First-principles data

r2SCAN+rVV10 predicts that SnC2O4 (C2/c) (-1.5% biaxial strain in the (001) plane) has a maximum distance from Sn to its first-shell neighbors of 2.376 Å and a lattice strain perpendicular to the (001) planes of 1.061 %. DFT (r2SCAN) predicts that Au3Sn6BiSb2 (C2/m) (-1.5% uniaxial strain along [001]) has a maximum distance from Sn to its first-shell neighbors of 3.147 Å.